crystal & symmetry & functional & mean spin polarization of the phonon-limited electrical conductivity [%] & maximum spin polarization of the phonon-limited current over all directions [%] & magnitude of the mean spin polarization P of the phonon-limited conductivity [%] & electron-phonon resistivity at 300 K along the direction of highest conductivity [μΩ·cm] \\
\hline
Fe3Al2 & Fdd2 & DFT-PBEsol & 72 & 84 & 72 & 29.54 \\